Simulation summary

At the r2SCAN+U level, dicalcium manganate (space group Cmce, No. 64) (remark: without LO-TO splitting) shows a highest Γ-point phonon frequency of 838 cm-1.

According to DFT-r2SCAN, La3Pd2Ge4 (lanthanum palladium germanide) (space group C2/m, No. 12) has an average Bader charge of La of 1.59 e, an average Bader charge of Pd of -0.94 e and an average Bader charge of Ge of -0.72 e.

According to DFT-r2SCAN, the (001) surface plane of K2MgH4 (potassium magnesium hydride) (space group I4/mmm, No. 139) (20.1 Å thick film) has a surface formation energy of 0.1 J m⁻².

According to DFT-r2SCAN, ordered Na0.5Li2.5Sn2 (space group R3m, No. 160) has a CIELAB lightness of 71, a redness (a*) of 0.00, a yellowness (b*) of -6 and a chroma C* of 6.

At the DFT-r2SCAN level, B3 Li1 S6 Sr1 (space group Cc, No. 9) shows an effective LO phonon energy ħω_LO of 30 meV.

At the DFT-HSE06 level, Ag2CdZrS4 (silver cadmium zirconium sulfide) (space group I-42m, No. 121) (-0.5% isotropic strain within the (100) plane) shows a softest optical mode frequency at q = 0 (negative if unstable) of 40.95 cm-1.

At the DFT-r2SCAN level, ytterbium hexaboride (space group Pm-3m, No. 221) shows an interband contribution to ε2 at 3 eV of 6.5 and an interband contribution to ε2 at 5 eV of 8.7.

At the DFT-r2SCAN level, Ti2Nb4C3Sb3 (space group C2/c) shows an average Bader charge of Ti of 1.50 e, an average Bader charge of Nb of 1.34 e, an average Bader charge of C of -1.94 e and an average Bader charge of Sb of -0.85 e.

At the DFT-r2SCAN level, BaCa2AgF8 (space group P-1) shows a per-atom electron population of the occupied Ag(4d) states of 9.3, a band center ε_4d − E_VBM of occupied Ag states of -2.14 eV, a per-atom electron population of the occupied Ba(5p) states of 5.9, a band center ε_5p − E_VBM of occupied Ba states of -9.20 eV, a per-atom electron population of the occupied F(2p) states of 5.8 and a band center ε_2p − E_VBM of occupied F states of -2.33 eV.

At the r2SCAN shifted to the HSE06 gap level, Li3Y2ScSe6 (lithium yttrium scandium selenide) (space group C2/m, No. 12) shows a refractive index in the long-wavelength limit of 2.50, a high-frequency dielectric constant of 6.23, a n(589 nm) of 2.69, a birefringence Δn at long wavelengths of 0.118, a birefringence at 589 nm of 0.170 and an absorption threshold for vertical transitions at α = 1 μm⁻¹ of 3.23 eV.

At the r2SCAN+U level, epsilon-iron oxyhydroxide (300 K) shows a single-grain lattice thermal conductivity κl (a axis, 100 nm grain) of 12 W m⁻¹ K⁻¹, a phonon thermal conductivity in the b direction inside one 100 nm grain of 6.5 W m⁻¹ K⁻¹ and an intragrain lattice thermal conductivity along c for a grain size of 100 nm of 8.1 W m⁻¹ K⁻¹.

According to DFT-r2SCAN, Sb-121 Mossbauer data on Ti2Fe3Sb2 (titanium iron antimonide) (space group R3m, No. 160) has a site-averaged isomer shift δIS (rel. to InSb) of 3.51 mm/s.